At the DFT (r2SCAN) level, PtK2Cl4F2 [I4/mmm] shows a r2SCAN Eg w/o SOC of 2.12 eV.
According to DFT (r2SCAN), Zr3O3N2 [Cm] has a r2SCAN Eg w/o SOC of 3.20 eV.